First-principles data

crystal; space group; system; functional; remark; calculated band gap [eV]; experimental value
FePrSi2; Cmcm; -; DFT-r2SCAN; 4f levels left out; 0.00; -
CuSnSrSe3; P21/m; -; DFT-r2SCAN; -; 0.00; -
MgRb2CsBr5; Immm; -; DD-r²SCANH+SOC; -; 6.78; -
NbYSrBaO6; F-43m; -; DFT-r2SCAN; -; 3.54; -
Ge9Si; R3m; -; M06-SX; -; 0.93; -
BaSbAsO6; P312; -; DFT-r2SCAN; -; 3.90; -
Fr2TlGdF6; Fm-3m; -; DFT-r2SCAN; -; 4.97; -
Ir2S3; Pbcn; (010) face, 6.0 Å film; DFT-HSE06; doubtful: the run may have ended in a false, metastable or unconverged electronic or spin state; 0.00; -
IrAgLi2F8; Cmmm; -; DFT-HSE06; -; 1.71; -
C7H7N5O2S; P-1; at 1.5 GPa; HSE06+D3(BJ); -; 4.71; -
In2ZnF4; P21/m; -; DFT-HSE06; -; 1.39; -
C15H14FNO2; P-1; -; r²SCAN+rVV10; -; 2.31; -
BaLaBr5; C2/c; -; DFT-HSE06; -; 4.43; -
CoZnAg2S3; Cc; -; r²SCAN+rVV10; -; 1.17; -
BiY2Sb; R-3m; -; DFT-HSE06; -; 0.00; -
monoclinic Ga2S3; Cc; -1% uniaxial strain along [010]; M11; -; 7.83; unstrained Ga2S3 (Cc): band gap 2.8 eV
Co5Pd; P-3m1; (10-10) surface, 6.6 Å film; DFT-HSE06; -; 0.00; -
antiperovskite Ca3SnO; Pm-3m; -; MS1; -; 0.18; -
Cu3SiO4; C2; -; DFT-HSE06; -; 1.36; -
C2H9N4O5P; P-1; -; r²SCAN+rVV10; -; 5.30; -
Sr6YRh(BO3)6; R-3; -; DFT-HSE06; -; 4.39; -
PSF3; Pmn21; at 1.5 GPa; r²SCAN+D3(BJ); -; 5.17; -
ordered HgS0.25Se0.25Te0.5; I-4; +0.8% biaxial strain in the (100) plane; N12; -; 0.00; -
ordered Si0.75Ge0.25SSe; P1; -; HSE12; -; 3.61; -